According to DFT-r2SCAN, V2CN (space group P63/mmc) has a volume of the conventional unit cell (8 atoms) of 70.64 Å³.
According to DFT-PBEsol, tetragonal lanthanum oxide chloride has a volume of the conventional unit cell of 113.5 Å³ and a number of formula units Z of 2.
According to DFT-r2SCAN, SrCa3MgZn3 (space group Fmmm) has a volume of the conventional unit cell of 1735 Å³ and a number of formula units Z of 8.
According to DFT-HSE06, dimagnesium silicate (space group Cmc21) has a volume of the conventional unit cell (Z = 4) of 241.8 Å³.
At the rVV10 level, USeO5 (space group P21/m) shows a volume of the conventional unit cell (14 atoms) of 214.3 Å³.
According to DFT-r2SCAN, GaAlBN3 (space group Pmm2) has a volume of the conventional unit cell of 706.2 Å³ and a number of formula units Z of 10.
According to DFT-r2SCAN, BaMgF2 (space group R-3m) has a volume of the conventional unit cell (hexagonal axes, 12 atoms) of 280.6 Å³.
At the DFT-PBEsol level, Cs4Na2Li2Te3Se (space group Fmm2) shows a volume of the conventional unit cell of 1694 Å³, a number of formula units Z of 4 and a volume per atom of 35.30 Å³.
At the DFT-PBE level, NdYCr6 (space group R3m) shows a volume of the conventional unit cell (hexagonal axes) of 1165 Å³ and a number of atoms in the cell of 72.
According to r2SCAN-L, RuGeSi (space group P4/nmm) has a volume of the conventional unit cell of 92.27 Å³ and a number of formula units Z of 2.
According to MACE-MPA-0 (machine-learned potential), Zr2CoSi2 (space group C2/m) has a volume of the conventional unit cell of 318.8 Å³, a number of formula units Z of 4 and a volume per atom of 15.94 Å³.
At the DFT-r2SCAN level, Zr2CoCuSn2 (space group P3m1) shows a volume of the conventional unit cell of 112.1 Å³ and a number of formula units Z of 1.